formula, symmetry, system, method, remark, result, experiment
SnY6As3S2, C2/m, -, r²SCAN, -, unscreened Drude plasma energy 3.23 eV; unscreened plasma energy (minimum over polarisation directions) 3.00 eV; lowest-energy plasmon 16.26 eV; solar absorptivity of the opaque material 64 %; daylight transmittance of a 10 nm film 51 %; width of the hyperbolic frequency range 0.00 eV, -
Nb3Sc2Si4, Pnma, -, r²SCAN, -, E_form -0.87 eV/atom, -
zincblende gallium(III) nitride, F-43m, -, r²SCAN, -, mean phonon thermal conductivity κph at a temperature of 300 K 216.1 W/m-K; average lattice thermal conductivity of the isotopically pure crystal at 300 K 308.7 W/m-K, GaN (P63mc): thermal conductivity 220 W/(m K)
Ba9Nb2O(CN2)N8, P-1, -, r²SCAN, -, energy above the convex hull 0.0 meV atom⁻¹; atomization energy per atom 5.13 eV/atom; theoretical density 5.58 g cm⁻³, -
1T-vanadium disulfide, -, dilute Al impurity, r2SCAN+rVV10, it replaces V, ΔH_soln (at solute saturation) 0.82 eV; change in volume on solute incorporation 0.9 Å³ per solute atom, -
MgY3Sr3Te8, R-3m, -, r2SCAN+rVV10, -, E_form -1.69 eV/atom, -
Pb4Rb3F12, Im-3, -, r²SCAN, -, zz component of the F electric-field-gradient tensor in its principal axis system 7.33 ×10²¹ V/m²; fluorine electric field gradient (EFG) asymmetry parameter 0.04, -
CoRe2O8·4H2O, P-1, -, r2SCAN+U+rVV10, -, opposite-spin valence band edge below the VBM 0.37 eV; CBM offset between the two spin channels 0.03 eV, -
VTaHf2S4Se4, C2/m, -, r2SCAN+D3(BJ), -, lowest zone-centre optic mode frequency (negative when imaginary) -136.4 1/cm, -
GaInSeS, P-3m1, -, vdW-DF3-opt2, -, theoretical density 4.78 g cm⁻³; energy relative to competing phases 37 meV atom⁻¹, -
β-silicon nitride, -, H(i)–v(N), HSE, shallow levels aren't counted, highest thermodynamically stable charge state 2 e; minimum stable charge -3 e, -
perovskite bismuth indate, Pna2_1, -, "r2SCAN, on the structure from r2SCANh, of the electrons alone, at long wavelengths", -, r2SCAN refractive index 2.317; r2SCAN birefringence 0.096, -
Al4PtNiY2, Amm2, -, r²SCAN, -, "unscreened plasma frequency 3.90 eV; RMS Fermi velocity 5.53 ×10⁵ m/s; ρ·λ 19.0 ×10⁻¹⁶ Ω m²; lowest plasma frequency ωp 2.86 eV; ωp,max 4.92 eV; electrical resistivity times electron mean free path (ρ·λ) for transport along the best axis 12.3 ×10⁻¹⁶ Ω m²", -
PuK3Rb3Br8, R-3m, -, r2SCAN+U, -, magnitude of ms(Pu) with SOC 5.44 μ_B; net spin magnetisation including spin-orbit coupling 5.87 μB per formula unit, -
PtY4PSe2, P2/m, -, r²SCAN, -, second-order elastic constant C46 16.8 GPa, -
AgGaSeS, Cc, -, r2SCAN+SOC, -, undoped Seebeck coefficient at 600 K in the density-of-states scattering model -987 μV/K; undoped Seebeck coefficient at 900 K in the density-of-states scattering model -645 μV/K, -
AlHg2CuTe4, Pmn2_1, -, GGA-PBEsol, -, median optical transition energy E_med 3.158 eV, -
R-3 MgPdF6(01-12) on P2/c ScTaO4(010), -, -, r2SCAN+rVV10 with HSE06 band edges, -, ΔEv (film relative to the substrate) -1.50 eV; ΔEc (film relative to the substrate) -3.06 eV, -
GaZnPd2Sc4, R-3m, -, r²SCAN, -, "unscreened plasma frequency 5.02 eV; RMS Fermi velocity 5.53 ×10⁵ m/s; ρ·λ 11.0 ×10⁻¹⁶ Ω m²; lowest plasma frequency ωp 5.00 eV; ωp,max 5.03 eV; electrical resistivity times electron mean free path (ρ·λ) for transport along the best axis 11.0 ×10⁻¹⁶ Ω m²", -
AlFeRh2, Fm-3m, -, r²SCAN, -, ε2^inter(0.5 eV) 8.3; ε2^inter(0.75 eV) 14; ε2^inter(1 eV) 15; ε2^inter(1.25 eV) 15; ε2^inter(1.5 eV) 20; ε2^inter(2 eV) 24, -
ErNaO2, C2/c, -, r²SCAN, -, Froehlich coupling parameter of the electron polaron 2.10; polaron binding energy E_pol (electron) 141 meV; effective mass of the electron polaron 0.62 m_0; Frohlich coupling strength for holes 5.56; averaged LO-phonon energy ELO 65 meV, -
Pd5RhZr2, Pbam, -, r²SCAN, -, mean atoms-in-molecules (AIM) basin volume for Zr 12.4 Å³; mean atoms-in-molecules (AIM) basin volume for Rh 17.2 Å³; mean atoms-in-molecules (AIM) basin volume for Pd 16.9 Å³, -
ZnZrHf, Fmmm, -, r²SCAN, -, magnitude of CQ(Zr) 29.8 MHz; position of the highest-frequency peak in the zirconium NQR spectrum 7.87 MHz; zz component of the Zn electric-field-gradient tensor in its principal axis system 4.93 ×10²¹ V/m²; zinc electric field gradient (EFG) asymmetry parameter 0.16; magnitude of CQ(Zn) 14.5 MHz; position of the highest-frequency peak in the zinc NQR spectrum 4.34 MHz, -
TcTaS4, Pm, -, r2SCAN+rVV10 shifted to the HSE06 gap, -, theoretical absorption threshold measured from the band-gap energy 0.90 eV; energy at which direct absorption first reaches 10 per micrometre 1.97 eV; photovoltaic efficiency limit of a 0.5 μm film from direct optical transitions 10.9 %, -